First-principles data

1. Sr2AlHO3 (I4mm): r2SCAN with spin–orbit coupling magnitude of the valence-band spin splitting 0.00 meV, conduction-electron spin splitting 0.00 meV
2. CuHgSeBr (Pmma, no. 51): r2SCAN with spin–orbit coupling magnitude of the valence-band spin splitting 0.00 meV, linear-in-k valence-band spin-splitting parameter 0.00 eV Å, conduction-electron spin splitting 0.00 meV, SOC-induced spin-splitting parameter α (conduction band) 0.00 eV Å
3. C3H9N9O2 (P21): r2SCAN with spin–orbit coupling magnitude of the valence-band spin splitting 0.00 meV, conduction-electron spin splitting 0.00 meV
4. Fr2PtH6 (Fm-3m, no. 225): r2SCAN with spin–orbit coupling magnitude of the valence-band spin splitting 0.00 meV, linear-in-k valence-band spin-splitting parameter 0.00 eV Å, conduction-electron spin splitting 0.00 meV, SOC-induced spin-splitting parameter α (conduction band) 0.00 eV Å
5. C12H17NO7 (C2): r2SCAN with spin–orbit coupling magnitude of the valence-band spin splitting 0.00 meV, conduction-electron spin splitting 0.00 meV
6. Ag8SeF6 (R-3): r2SCAN with spin–orbit coupling magnitude of the valence-band spin splitting 0.00 meV, linear-in-k valence-band spin-splitting parameter 0.00 eV Å, conduction-electron spin splitting 0.00 meV, SOC-induced spin-splitting parameter α (conduction band) 0.00 eV Å
7. Au2Sb3Xe2F19 (P-1): r2SCAN with spin–orbit coupling magnitude of the valence-band spin splitting 0.00 meV, linear-in-k valence-band spin-splitting parameter 0.00 eV Å, conduction-electron spin splitting 0.00 meV, SOC-induced spin-splitting parameter α (conduction band) 0.00 eV Å
8. weissbergite (TlSbS2) (P-1, no. 2): r2SCAN with spin–orbit coupling magnitude of the valence-band spin splitting 0.00 meV, linear-in-k valence-band spin-splitting parameter 0.00 eV Å, conduction-electron spin splitting 0.00 meV, SOC-induced spin-splitting parameter α (conduction band) 0.00 eV Å
9. C4H4O2N2 (P21/c): r2SCAN with spin–orbit coupling magnitude of the valence-band spin splitting 0.00 meV, linear-in-k valence-band spin-splitting parameter 0.00 eV Å, conduction-electron spin splitting 0.00 meV, SOC-induced spin-splitting parameter α (conduction band) 0.00 eV Å
10. Y2(SeO3)3 (P63/m, no. 176): r2SCAN with spin–orbit coupling magnitude of the valence-band spin splitting 0.00 meV, linear-in-k valence-band spin-splitting parameter 0.00 eV Å, conduction-electron spin splitting 0.00 meV, SOC-induced spin-splitting parameter α (conduction band) 0.00 eV Å
11. InTaO4 (C2/m, no. 12): r2SCAN with spin–orbit coupling magnitude of the valence-band spin splitting 0.00 meV, linear-in-k valence-band spin-splitting parameter 0.00 eV Å, conduction-electron spin splitting 0.00 meV, SOC-induced spin-splitting parameter α (conduction band) 0.00 eV Å
12. ordered BaTe0.8Se0.2 (Immm, no. 71): r2SCAN with spin–orbit coupling magnitude of the valence-band spin splitting 0.00 meV, linear-in-k valence-band spin-splitting parameter 0.00 eV Å, conduction-electron spin splitting 0.00 meV, SOC-induced spin-splitting parameter α (conduction band) 0.00 eV Å
13. K3NbO(AsO4)2 (Pnma): r2SCAN with spin–orbit coupling magnitude of the valence-band spin splitting 0.00 meV, linear-in-k valence-band spin-splitting parameter 0.00 eV Å, conduction-electron spin splitting 0.00 meV, SOC-induced spin-splitting parameter α (conduction band) 0.00 eV Å
14. Na4WO5 (P-1, no. 2): r2SCAN with spin–orbit coupling magnitude of the valence-band spin splitting 0.00 meV, linear-in-k valence-band spin-splitting parameter 0.00 eV Å, conduction-electron spin splitting 0.00 meV, SOC-induced spin-splitting parameter α (conduction band) 0.00 eV Å
15. BaAl2H8 (R-3m): r2SCAN with spin–orbit coupling magnitude of the valence-band spin splitting 0.00 meV, linear-in-k valence-band spin-splitting parameter 0.00 eV Å, conduction-electron spin splitting 0.00 meV, SOC-induced spin-splitting parameter α (conduction band) 0.00 eV Å
16. WN2 (P6422): r2SCAN with spin–orbit coupling magnitude of the valence-band spin splitting 14 meV, conduction-electron spin splitting 11 meV, SOC-induced spin-splitting parameter α (conduction band) 0.43 eV Å
17. RbKPbBr4 (I4mm): r2SCAN with spin–orbit coupling magnitude of the valence-band spin splitting 4 meV, linear-in-k valence-band spin-splitting parameter 0.25 eV Å, conduction-electron spin splitting 7 meV, SOC-induced spin-splitting parameter α (conduction band) 0.45 eV Å
18. K5PdO2I (P4/mmm, no. 123): r2SCAN with spin–orbit coupling magnitude of the valence-band spin splitting 0.00 meV, linear-in-k valence-band spin-splitting parameter 0.00 eV Å, conduction-electron spin splitting 0.00 meV, SOC-induced spin-splitting parameter α (conduction band) 0.00 eV Å
19. Tl2CuRhF6 (Fm-3m, no. 225): r2SCAN with spin–orbit coupling magnitude of the valence-band spin splitting 0.00 meV, linear-in-k valence-band spin-splitting parameter 0.00 eV Å, conduction-electron spin splitting 0.00 meV, SOC-induced spin-splitting parameter α (conduction band) 0.00 eV Å
20. KIn2AlCl6 (P-3m1, no. 164): r2SCAN with spin–orbit coupling magnitude of the valence-band spin splitting 0.00 meV, linear-in-k valence-band spin-splitting parameter 0.00 eV Å, conduction-electron spin splitting 0.00 meV, SOC-induced spin-splitting parameter α (conduction band) 0.00 eV Å
21. CsMg4Sb2As (P4/mmm, no. 123): r2SCAN with spin–orbit coupling magnitude of the valence-band spin splitting 0.00 meV, linear-in-k valence-band spin-splitting parameter 0.00 eV Å, conduction-electron spin splitting 0.00 meV, SOC-induced spin-splitting parameter α (conduction band) 0.00 eV Å
22. AgZnInTe3 (Cm, no. 8): r2SCAN with spin–orbit coupling magnitude of the valence-band spin splitting 7 meV, linear-in-k valence-band spin-splitting parameter 0.34 eV Å, conduction-electron spin splitting 2 meV, SOC-induced spin-splitting parameter α (conduction band) 0.33 eV Å
23. TlPH2Se2 (C2/m, no. 12): r2SCAN with spin–orbit coupling magnitude of the valence-band spin splitting 0.00 meV, linear-in-k valence-band spin-splitting parameter 0.00 eV Å, conduction-electron spin splitting 0.00 meV, SOC-induced spin-splitting parameter α (conduction band) 0.00 eV Å
24. TlPaOS2 (P4/mmm, no. 123): r2SCAN with spin–orbit coupling magnitude of the valence-band spin splitting 0.00 meV, linear-in-k valence-band spin-splitting parameter 0.00 eV Å, conduction-electron spin splitting 0.00 meV, SOC-induced spin-splitting parameter α (conduction band) 0.00 eV Å
25. Na6(PO4)2·H2O (C2/c, no. 15): r2SCAN with spin–orbit coupling magnitude of the valence-band spin splitting 0.00 meV, linear-in-k valence-band spin-splitting parameter 0.00 eV Å, conduction-electron spin splitting 0.00 meV, SOC-induced spin-splitting parameter α (conduction band) 0.00 eV Å
26. LaTiNbO6 (P-31c): r2SCAN with spin–orbit coupling magnitude of the valence-band spin splitting 0.00 meV, linear-in-k valence-band spin-splitting parameter 0.00 eV Å, conduction-electron spin splitting 0.00 meV, SOC-induced spin-splitting parameter α (conduction band) 0.00 eV Å
27. Ca3Zr2O7 (Cmcm, no. 63): r2SCAN with spin–orbit coupling magnitude of the valence-band spin splitting 0.00 meV, linear-in-k valence-band spin-splitting parameter 0.00 eV Å, conduction-electron spin splitting 0.00 meV, SOC-induced spin-splitting parameter α (conduction band) 0.00 eV Å
28. C6H5AgN2S (P212121, no. 19): r2SCAN with spin–orbit coupling magnitude of the valence-band spin splitting 0.00 meV, conduction-electron spin splitting 1 meV
29. Sr2(OH)2BrCl (P3m1): r2SCAN with spin–orbit coupling magnitude of the valence-band spin splitting 0.00 meV, conduction-electron spin splitting 0.00 meV
30. C15H14BrNO (P-1): r2SCAN with spin–orbit coupling magnitude of the valence-band spin splitting 0.00 meV, linear-in-k valence-band spin-splitting parameter 0.00 eV Å, conduction-electron spin splitting 0.00 meV, SOC-induced spin-splitting parameter α (conduction band) 0.00 eV Å
31. Cd3BeO4 (Pmn21, no. 31): r2SCAN with spin–orbit coupling magnitude of the valence-band spin splitting 0.00 meV, conduction-electron spin splitting 0.00 meV
32. Na2Al(CO3)(PO4) (P21/m, no. 11): r2SCAN with spin–orbit coupling magnitude of the valence-band spin splitting 0.00 meV, linear-in-k valence-band spin-splitting parameter 0.00 eV Å, conduction-electron spin splitting 0.00 meV, SOC-induced spin-splitting parameter α (conduction band) 0.00 eV Å